Formula, Symmetry, Case, Method, Remark, Result
monoclinic Sn₅Se₆, C2/m, -, r2SCAN+rVV10, -, "Sn a-axis RMS displacement at 298 K 0.132 Å; Sn rms displacement from equilibrium along b, ⟨u_b²⟩^(1/2), at 298 K 0.128 Å; Sn c-axis RMS displacement at 298 K 0.139 Å; Se a-axis RMS displacement at 298 K 0.133 Å; Se rms displacement from equilibrium along b, ⟨u_b²⟩^(1/2), at 298 K 0.129 Å; Se c-axis RMS displacement at 298 K 0.137 Å"
zinc-blende InP, F-43m, Cd on In's site next to a vacancy of P, r²SCAN, -, metastable (1+/2+) defect level above the top of the valence band 0.38 eV; metastable (0/1+) defect level above the top of the valence band 0.00 eV
tetragonal KCu₁₅Ga₁₆Te₃₂, P4̄, -, HSEsol, -, calculated VBM–CBM gap 1.33 eV
SrCoSi, P4/nmm, "(100) surface, 5.8 Å film", HSE, -, calculated VBM–CBM gap 0.00 eV
monoclinic La₃Co₂Si₃, P2₁/m, -, r²SCAN, -, "normalized volume derivative of the magnetic moment, (V/M)(dM/dV) 3.44; bulk modulus 53.3 GPa"
tetragonal ScMnGe, P4/nmm, -, GGA-PBEsol, -, net magnetic moment μ 0.71 μ_B/atom
tetragonal AcTh₂NbO₈, I4̄2m, -, r²SCAN, -, mean atomic volume 15.2 Å3/atom
tetragonal Zr₃AlC, P4/mbm, -, r²SCAN, -, D_calc 5.65 g/cm^3; energy above the convex hull of competing phases 60 meV atom⁻¹; atomization energy per atom 6.28 eV atom⁻¹; density of states at the Fermi level 0.38 per eV per atom
triclinic Li₃MnF₅, P1̄, -, HSE, -, size of the largest magnetic moment inside any manganese atomic sphere 4.22 Bohr magnetons
hexagonal LiMg₂RuH₇, P6₃/mmc, -, HSE, -, ε_inf 3.88; index of refraction (n) 1.97; linear birefringence 0.161; normal-incidence reflectivity from ε∞ 0.106; αe 11.7 Å³ per formula unit
rhombohedral Sc₂IrCo₃, R3̄m, "V_Sc⁰, 24-atom cell, from the pure elements", optPBE-vdW, -, energy of formation 2.88 eV
rhombohedral Sc₄Rh₂PdCu, R3̄m, -, r²SCAN, -, imaginary part of the interband dielectric function at 3 eV 7.2; imaginary part of the interband dielectric function at 5 eV 14
amorphous As30S70, -, -, r2SCAN+rVV10, a learned potential made the glass; its conductivities tend to be high, Cahill minimum lattice thermal conductivity at 300 K 0.31 W/(m·K); high-temperature k_min from the Cahill model 0.31 W/(m·K); longitudinal speed of sound 2.44 km s⁻¹; transverse elastic wave velocity 1.29 km s⁻¹
rhombohedral ZrSnO₃, R3̄, at 300 K, r2SCAN+rVV10, -, median mean free path Λ of thermal energy carriers 120 nm; median velocity of the phonons responsible for heat conduction 3.1 km s⁻¹; κ-weighted median phonon relaxation time 40 ps
triclinic C₃₄H₂₀N₂O₈, P1̄, -, HSE, -, calculated direct gap Eg^dir 1.57 eV; calculated E_gap with SO coupling 1.51 eV
monoclinic MgBeZn₄S₆, Cm, -1% uniaxial strain along [100], EV93, -, calculated VBM–CBM gap 3.32 eV
tetragonal FePd₄Cu₄, I4/mmm, -, r²SCAN, -, μ0M 0.41 T; electron spin polarisation at εF -21 %
monolayer HfSe2 on Au(100), -, -, r2SCAN+rVV10 with HSE06 band edges, "this method failed a lab check: a barrier's change between two contacts, against spectra", φBn 0.265 eV; φBp 0.871 eV
YMgAlS4, Imma, -, r²SCAN, -, average vibrational frequency of the yttrium atoms 151 cm⁻¹; average vibrational frequency of the magnesium atoms 212 cm⁻¹; average vibrational frequency of the aluminum atoms 303 cm⁻¹; average vibrational frequency of the sulfur atoms 238 cm⁻¹
post-perovskite CaSnO₃, -, -, r2SCAN shifted to the HSE06 gap, -, static refractive index n(0) 1.92; ε_inf 3.69; n(589 nm) 1.95; Δn (long-wavelength limit) 0.067; double refraction for 589 nm light 0.069; Vd 39
YRh₂Ga₂, -, "(100)-oriented slab, about 8 Å thick (on the ordered crystal's own axes), with Zn for the outermost Ga", HSE, -, work function φ 4.06 eV
tetragonal MnPd₃In₂, P4/mmm, -, r²SCAN, -, highest spin moment in any atom-centred sphere 4.17 Bohr magnetons
trigonal LaCr(PO₄)₂, P3̄, -, r2SCAN+U, -, in-plane (ab) electron effective mass 13 m_e; electron effective mass along [001] 6.7 m_e
tetragonal SiSe₂, I4̄2d, -, r2SCAN+rVV10, -, calculated direct gap Eg^dir 2.81 eV